| Formula | Symmetry | Case | Theory | Result |
|---|---|---|---|---|
| Ti6O | P-31m | +2.4% [0001] uniaxial strain | PBEsol+DMFT | γ 14.854 mJ/(mol K²) |
| Ag2CdGeS4 | Pmn21 | - | r2SCAN, harmonic, at constant volume | harmonic vibrational heat capacity at 298 K calculated with r2SCAN 183.2 J/(mol K) |